First-principles data

| Compound | Symmetry | Theory | Remark | Result |
|---|---|---|---|---|
| Ce3YAg8In4 | Pm-3m, No. 221 | PET-OMat-S (machine-learned potential) | - | volume of the conventional unit cell (Z = 1) 358.0 Å³ |
| YNiIn2 | Cmcm | r²SCAN | - | volume of the conventional unit cell 329.6 Å³; number of formula units Z 4 |
| LuRhPtSnSi | P4/nmm, No. 129 | r²SCAN | - | volume of the conventional unit cell (10 atoms) 183.0 Å³ |
| CaAg2GaGe | I4mm, No. 107 | r²SCAN | - | volume of the conventional unit cell 204.0 Å³; number of atoms in the cell 10 |
| BeZn3Te4 | I-42m, No. 121 | r²SCAN | - | volume of the conventional unit cell (Z = 2) 431.4 Å³; volume per atom 26.96 Å³ |
| Ca2InN | Cmcm, No. 63 | PBEsol | - | volume of the conventional unit cell 341.4 Å³; number of atoms in the cell 16 |
| Co3Al2Si3O12 | Ia-3d | PBE+D3 | D3 may have made this false | volume of the conventional unit cell 1510 Å³; number of formula units Z 8 |
| B2 LiMg | Pm-3m | r²SCAN | - | volume of the conventional unit cell (Z = 1) 40.40 Å³ |
| LiIrAs2O6 | R3, No. 146 | r²SCAN+rVV10 | - | volume of the conventional unit cell (hexagonal axes, 30 atoms) 345.7 Å³ |
| CoThI6 | P-31c | r²SCAN+U+rVV10 | - | volume of the conventional unit cell 644.6 Å³; number of atoms in the cell 16 |
| Ce6CoBi2 | P21/c | r²SCAN | - | volume of the conventional unit cell 581.8 Å³; number of formula units Z 2 |
| L10 NiZn | - | PBE | - | volume of the conventional unit cell 24.20 Å³; number of atoms in the cell 2 |
| Ca2IrAgN | P4/mmm, No. 123 | MACE-MPA-0 (machine-learned potential) | - | volume of the conventional unit cell (Z = 1) 97.93 Å³; volume per atom 19.59 Å³ |
| NbMo2Mn6Si3 | C2/m, No. 12 | r²SCAN | - | volume of the conventional unit cell (24 atoms) 289.0 Å³ |
| Sc5Ge2 | P4/mmm, No. 123 | r²SCAN | - | volume of the conventional unit cell 151.9 Å³; number of atoms in the cell 7; volume per atom 21.70 Å³ |
| alpha-LiAlO2 | R-3m, No. 166 | MACE-MPA-0 (machine-learned potential) | - | volume of the conventional unit cell (hexagonal axes, Z = 3) 99.85 Å³ |
| BaSrZn2Sn2 | P-6m2, No. 187 | r²SCAN | - | volume of the conventional unit cell 180.5 Å³; number of atoms in the cell 6 |
| Ga4NPAs2 | C2, No. 5 | GFN1-xTB (tight binding) | - | volume of the conventional unit cell (Z = 2) 324.6 Å³ |
| LiAgMn2Cl6 | R3, No. 146 | r²SCAN+U | - | volume of the conventional unit cell (hexagonal axes) 648.6 Å³; number of atoms in the cell 30; volume per atom 21.62 Å³ |
| KGaSi3O8 | P-1 | r²SCAN | - | volume of the conventional unit cell 371.3 Å³; number of atoms in the cell 26 |
| Li4OCl2 | I4/mmm | PBEsol | - | volume of the conventional unit cell (14 atoms) 182.1 Å³ |
| Cd2SiO4 | Pbam | r²SCAN | - | volume of the conventional unit cell (Z = 2) 150.8 Å³; volume per atom 10.77 Å³ |
| Sr2CoH5 | I4mm, No. 107 | r²SCAN | - | volume of the conventional unit cell 204.8 Å³; number of atoms in the cell 16 |
| Cu4MnCdSn2S8 | Amm2, No. 38 | PBE | - | volume of the conventional unit cell (32 atoms) 680.0 Å³ |